crystal  symmetry  system  method  remark  result
beta-Ga2O3  C2/m  C on O's site next to Zr on Ga's site  HSE  C_O–Zr_Ga(+5) has rearranged away from the named sites; C_O–Zr_Ga(+5) may not be converged; shallow levels aren't counted  maximum stable defect charge q 5 e
diamond-cubic Ge  -  substitutional sulfur complexed with substitutional gallium  HSE  shallow levels aren't counted  maximum stable defect charge q 1 e; lowest stable q -1 e
wurtzite ZnO  P63mc  Ag on Zn's site next to Li on Zn's site  HSE  shallow levels aren't counted  maximum stable defect charge q 0 e; lowest stable q -2 e
bixbyite In2O3  -  gallium-for-indium substitution complexed with a gallium-for-indium substitution  HSE  shallow levels aren't counted  maximum stable defect charge q 1 e; lowest stable q 0 e
zinc-blende AlAs  F-43m, #216  arsenic monovacancy complexed with a beryllium-for-aluminum substitution  HSE  shallow levels aren't counted  maximum stable defect charge q 2 e
corundum (Al2O3)  -  chlorine-for-oxygen substitution complexed with a chlorine-for-oxygen substitution  HSE  shallow levels aren't counted  maximum stable defect charge q 2 e; lowest stable q 0 e
wurtzite GaN  -  scandium-for-gallium substitution complexed with a fluorine-for-nitrogen substitution  HSE  shallow levels aren't counted  maximum stable defect charge q 2 e; lowest stable q 0 e